Calculated properties

HSE06 hybrid DFT predicts that TiZn5 in Cmmm has an E<sub>form</sub> of -0.10 eV per atom.
r2SCAN meta-GGA predicts that Rh3Sn2Bi in P6/mmm has an E<sub>form</sub> of -0.34 eV per atom.